crystal; symmetry; theory; result
Ce3Ni6Si2; Im-3m; r2SCAN; "energy above hull (E_hull) 26 meV atom⁻¹; E_coh 5.02 eV per atom; D(E_F) 0.94 per eV per atom; γ_bare 24.3 mJ/(mol K²); ρ_calc 8.16 g cm⁻³"
Bi2FeSnO6; P21/c; r2SCAN+U; "vibrational contribution to the entropy at 50 K 27 J/(mol K); vibrational contribution to the entropy at 100 K 78 J/(mol K); vibrational contribution to the entropy at 200 K 175 J/(mol K); vibrational contribution to the entropy at 298 K 252 J/(mol K); vibrational contribution to the entropy at 600 K 410 J/(mol K); vibrational contribution to the entropy at 1000 K 534 J/(mol K)"
SrHgPb; P63mc; r2SCAN; "energy above hull (E_hull) 0.0 meV atom⁻¹; E_coh 2.28 eV per atom; D(E_F) 0.12 per eV per atom; γ_bare 0.87 mJ/(mol K²); ρ_calc 8.99 g cm⁻³; formation energy per atom including spin-orbit coupling -0.637 eV per atom"
BaSr2PtO6; P21/c; r2SCAN; "energy above hull (E_hull) 110 meV atom⁻¹; E_coh 4.85 eV per atom; D(E_F) 0.46 per eV per atom; γ_bare 10.9 mJ/(mol K²); ρ_calc 6.39 g cm⁻³; formation energy per atom including spin-orbit coupling -2.034 eV per atom"